DFT results

crystal & symmetry & case & method & remark & result \\
\hline
CH$_3$O$_4$PZn & R-3, rhombohedral & - & r2SCAN+rVV10 & - & E$_{form}$ -1.33 eV per atom \\
HfLi$_2$N$_2$ & P-3m1, trigonal & - & r²SCAN & - & density of states effective mass for electrons 2.8 m0; N$_C$ (300 K) 1.2e+20 cm^-3; gap to the next-higher conduction band 2.62 eV; m$_h$ 0.59 m0; hole DOS effective mass 1.4 m0; N$_v$ at 300 K 4.1e+19 cm^-3 \\
HfRhSr$_2$O$_6$ & C2/m, monoclinic & - & r²SCAN & - & d(log moment)/d(log volume) 0.13; bulk modulus 177 GPa \\
Al$_3$Au$_2$CuHf$_3$ & P-62m, hexagonal & - & r²SCAN & - & mean Bader basin volume V$_{Bader}$ of Hf 14.5 Å3; mean Bader basin volume V$_{Bader}$ of Cu 24.0 Å3; mean Bader basin volume V$_{Bader}$ of Au 29.7 Å3; mean Bader basin volume V$_{Bader}$ of Al 10.2 Å3 \\
ZnCd$_2$Mg$_2$Se$_5$ & Cm, monoclinic & - & GGA-PBEsol & - & E$_{form}$ -0.83 eV per atom \\
CuSrSF & P4/nmm, tetragonal & S monovacancy, in the growth limit that most favours this defect & r2SCAN with HSE06 band edges & - & midgap formation energy 2.36 eV \\
Cr$_2$Ba$_3$S$_6$ & R-3c, rhombohedral & - & Boltzmann equation in r2SCAN & - & off-diagonal share of the lattice thermal conductivity at 300 K from r2SCAN Boltzmann transport 11.06 %; mean relative phonon linewidth at 300 K (BTE, r2SCAN) 2.23 % \\
Pd$_3$Hf$_2$Mg & P-3m1, trigonal & - & r²SCAN & - & E$_{form}$ -0.67 eV per atom \\
Ir$_2$Rh$_2$Ni$_3$ & C2/m, monoclinic & - & r²SCAN & - & average spin moment per Rh atom including induced moments 0.32 μB \\
NbCrYO$_7$ & P2$_1$/c, monoclinic & - & r2SCAN+rVV10 & - & cell volume per atom 14.7 Å³ per atom \\
Al$_2$Pd$_5$Sc & I4/mmm, tetragonal & - & r²SCAN & metallic, and in good metals electrons carry most of the heat & ratio of bulk modulus to shear modulus 2.23; speed of sound (longitudinal) 5.44 km s⁻¹; shear sound velocity 2.88 km s⁻¹; mean sound velocity v$_m$ 3.22 km s⁻¹; Debye temperature 389 K; minimum lattice thermal conductivity 1.0 W/m-K \\
ZnLa$_3$N & R-3c, rhombohedral & - & r2SCAN+rVV10 & - & ρ 6.46 g/cm^3 \\
Ca$_4$GeS$_5$ & I4, tetragonal & electrons & HSE06 + SOC & - & 300 K Seebeck coefficient when doped to 1e+18 carriers per cubic centimeter -493 μV K⁻¹; 300 K Seebeck coefficient when doped to 1e+19 carriers per cubic centimeter -300 μV K⁻¹; 300 K Seebeck coefficient when doped to 1e+20 carriers per cubic centimeter -131 μV K⁻¹; 300 K Seebeck coefficient when doped to 1e+21 carriers per cubic centimeter -44 μV K⁻¹ \\
NiLa$_2$Sb & Pnma, orthorhombic & uniaxial [001] strain of -1% & HSE & - & DOS near E$_F$ (about ±0.4 eV) 0.604 states/eV per atom; E$_{strain}$ 0.405 meV atom⁻¹; applied uniaxial stress (σ > 0 for tension) -0.494 GPa \\
TiTa2NbC2 & Pm & - & DFT-LDA & - & DOS near E$_F$ (about ±0.2 eV) 0.691 states/eV per atom \\
IrRh$_9$Mg$_2$ & P4/mmm, tetragonal & - & r²SCAN & - & R(450 nm) 71 %; R(550 nm) 76 %; R(633 nm) 79 %; R(650 nm) 79 % \\